{"formula": "NbPt intermetallic", "sg": "No. 62", "xc": "DFT-r2SCAN", "Debye temperature derived from elastic moduli [K]": 294.8}
{"formula": "ordered Mg0.5Zn0.5S", "sg": "No. 156", "case": "(1+1) SL", "xc": "DFT-r2SCAN", "Debye temperature derived from elastic moduli [K]": 352.7}
{"formula": "nickel aluminum silicide (Ni6Al5Si)", "sg": "No. 65", "xc": "DFT-r2SCAN", "Debye temperature derived from elastic moduli [K]": 529.5}
{"formula": "niobium tungsten boride (NbWB4)", "sg": "No. 160", "case": "(1+1) SL", "xc": "MACE-MPA-0 (machine-learned potential)", "Debye temperature derived from elastic moduli [K]": 752.6}
{"formula": "FeSi2C6P6", "sg": "P-31m", "xc": "rVV10", "Debye temperature derived from elastic moduli [K]": 347.4}
{"formula": "As1 Ga4 P2 Sb1", "sg": "No. 111", "xc": "DFT-PBEsol", "Debye temperature derived from elastic moduli [K]": 345.3}
{"formula": "GeSn4C", "sg": "Cm", "xc": "DFT-HSE06", "Debye temperature derived from elastic moduli [K]": 281.4}
{"formula": "P1 S2 Sc3", "sg": "No. 71", "xc": "DFT-r2SCAN", "Debye temperature derived from elastic moduli [K]": 548.0}
{"formula": "magnesium mercury selenide (MgHg2Se3)", "sg": "No. 8", "xc": "DFT-PBEsol", "Debye temperature derived from elastic moduli [K]": 160.7}
{"formula": "CaYCo2Ga intermetallic", "sg": "No. 44", "xc": "DFT-r2SCAN", "Debye temperature derived from elastic moduli [K]": 311.3}
{"formula": "rubidium yttrium indium iodide (RbYIn2I6)", "sg": "No. 146", "xc": "DFT-PBEsol", "Debye temperature derived from elastic moduli [K]": 66.34}
{"formula": "In2Ga2AsSb3", "sg": "Pm", "xc": "DFT-PBEsol", "Debye temperature derived from elastic moduli [K]": 223.3}